At the r²SCAN level, GaAl₃N₄ (P-43m, no. 215) shows an elastic tensor component C11 of 302 GPa, an elastic tensor component C12 of 160 GPa and an elastic tensor component C44 of 186 GPa.
According to r²SCAN+rVV10, Rb₃NdBi₂Se₆ (C2/m, no. 12) has a principal EFG component V_zz at the Bi site of -2.47 ×10²¹ V/m², a (V_xx − V_yy)/V_zz at the Bi site of 0.10, an abs(C_Q) for Bi of 25.2 MHz and a highest NQR transition frequency for Bi of 4.20 MHz.